DFT results

With WC, we obtain for hexagonal TiRhAl₂ in P6̄m2, No. 187 a volume of the unit cell of 60.83 Å³ and a number of formula units Z of 1.

With r2SCAN, we obtain for post-perovskite CaRhO₃ a volume of the unit cell (20 atoms) of 223.0 Å³.